formula & space group & case & method & remark & result & lab value \\
\hline
CdBe2STe2 & C222 & - & r2SCAN & - & lowest Γ-point phonon frequency excluding acoustic modes (imaginary reported as negative) -52.53 cm^-1 & - \\
ScTi4Co3Pd12 & P4mm & (112) surface plane & r2SCAN & - & surface energy 2.06 J/m² & - \\
Ti5Si3 & P6_3/mcm & partner: Cu(111), face: (1 0 0) & r2SCAN & - & W_adh with Cu(111) (DFT, r²SCAN) 3.12 J/m²; ratio of work of adhesion to work of cohesion for the interface with Cu(111) (DFT-r2SCAN) 1.00 & - \\
InN & P4_2/mnm & -1.5% biaxial strain in the (001) plane & PBEsol & - & total energy per atom referenced to zero strain 3.991 meV per atom; avg. in-plane stress (+ = tension) -2.394 GPa & - \\
YC12 & Fm-3m & on the lattice of YB12 & OFR2 & - & calculated band gap 0.00 eV & - \\
CsBe2(BO3)F2 & R32 & - & r2SCAN & - & ordinary refractive index 1.515; refractive index nc (E ∥ c) 1.457 & - \\
Ag2FeSbC2O4F12 & Cm & - & HSE06 & - & calculated band gap 2.55 eV & - \\
TlAmS2 & R-3m & - & r²SCAN+rVV10 & - & maximum local spin magnetic moment μ_spin within a sphere 5.89 μB & - \\
CuTi(PO4)2 & P2_1/m & - & r²SCAN+U & - & average Bader volume of Cu 9.8 Å3; average Bader volume of Ti 7.1 Å3; average Bader volume of P 2.7 Å3; average Bader volume of O 14.7 Å3 & - \\
HgS & Fddd & - & r²SCAN+rVV10 & - & density ρ 5.71 g/cm^3 & HgS (trigonal, red, P3121): density 8.1 g/cm³ (293 K) \\
Na2SO4 & Cmcm & - & r2SCAN & - & elastic shear modulus 27.3 GPa; Young's modulus 69.1 GPa; Poisson's ratio ν 0.27; density ρ 2.74 g/cm^3; modulus of hydrostatic compression 48.7 GPa; universal anisotropy index (5G_V/GR + KV/KR − 6) 0.53 & density 2.697 g/cm³ (III, 298 K); Na2SO4 (thenardite, Fddd): shear modulus 22.3 GPa (single crystal, 298 K, isotropic aggregate value), bulk modulus 43.4 GPa (single crystal, 298 K, adiabatic) \\
amorphous aluminum-oxygen (40 at.% Al and 60 at.% O) & - & La on the Al site, mean over sites & HSE06 & this method failed its lab check; a learned potential made the glass; often metastable; the carrier often lies away from the defect & charge-state transition level (0/−) referenced to the VBM 5.59 eV; charge-state transition level (0/−) under the CBM -0.13 eV & - \\
Mg2CdZnSe4 & I-42m & F on Se's site, in the growth that favours it most & r²SCAN+rVV10 with HSE06 band edges & - & charge-state +1 formation energy (EF at the VB maximum) -0.17 eV; charge-state 0 formation energy (EF at the VB maximum) 2.29 eV; charge-state -1 formation energy (EF at the VB maximum) 4.13 eV & - \\
Sr2ZnScO5 & Cmc2_1 & - & r2SCAN & - & net spin moment 0.11 Bohr magnetons per atom & - \\
Li4Ra3As4 & Immm & - & r²SCAN+rVV10 & - & electron effective mass along the b axis 0.19 m_0; electron m* (∥ a) 0.52 m_0; electron effective mass along [001] 12 m_0 & - \\
ScRuCuIn & Pmmm & - & r2SCAN & - & imaginary dielectric function ε2 (interband only) at 0.5 eV 29; imaginary dielectric function ε2 (interband only) at 0.75 eV 28; imaginary dielectric function ε2 (interband only) at 1 eV 23; imaginary dielectric function ε2 (interband only) at 1.25 eV 14; imaginary dielectric function ε2 (interband only) at 1.5 eV 16; imaginary dielectric function ε2 (interband only) at 2 eV 17 & - \\